Calculations on V vacancy in V2O3(SeO3)2 (P21/c) (site 4e at 0.39 0.13 0.63, in the growth that favours it most) with r2SCAN+rVV10 with HSE06 band edges yield a formation energy with Fermi level at valence band top (charge +3) of 1.98 eV, a formation energy with Fermi level at valence band top (charge +2) of 2.62 eV, a formation energy with Fermi level at valence band top (charge +1) of 4.06 eV, a formation energy with Fermi level at valence band top (charge 0) of 6.03 eV, a formation energy with Fermi level at valence band top (charge -1) of 7.42 eV and a formation energy with Fermi level at valence band top (charge -2) of 9.84 eV.
With r2SCAN with HSE06 band edges, we obtain for the v_Te defect in CaTiTeO6 (P312) (in the growth regime where the defect forms most readily) a formation energy with Fermi level at valence band top (charge +4) of 3.70 eV, a formation energy with Fermi level at valence band top (charge +3) of 3.56 eV, a formation energy with Fermi level at valence band top (charge +1) of 6.99 eV, a formation energy with Fermi level at valence band top (charge -1) of 10.39 eV, a formation energy with Fermi level at valence band top (charge -2) of 13.40 eV and a formation energy with Fermi level at valence band top (charge -3) of 17.04 eV.